Computed values

Compound, Space group, Theory, Absolute Raman scattering efficiency of the strongest line [×10⁻⁹ per cm per sr], Raman efficiency summed over all modes [×10⁻⁹ per cm per sr]
TmTl3, Pm-3m, r²SCAN, 0, 0